First-principles data

With DFT (r2SCAN), we obtain for Ag2ZrSe2S (space group C2/m) (remark: elastically unstable) an elastic constant (C11) of 94.8 GPa, an elastic constant (C12) of 39.3 GPa, an elastic constant (C13) of 32.0 GPa, an elastic constant (C22) of 81.5 GPa, an elastic constant (C23) of 29.1 GPa and an elastic constant (C33) of 50.5 GPa. Calculations on orthorhombic lithium calcium iodide Li2CaI4 (space group No. 65) with r²SCAN+rVV10 yield a formation energy of -1.56 eV/atom. With DFT (r2SCAN), we obtain for Ca2ScGaO (space group P4/mmm) a reflectance (450 nm) of 43 %, a reflectance (550 nm) of 50 %, a reflectance (633 nm) of 55 % and a reflectance (650 nm) of 54 %. With DFT (r2SCAN), we obtain for the (111) surface plane of cubic copper manganese telluride CuMn2Te4 (space group No. 227) a surface energy of 0.43 J/m2.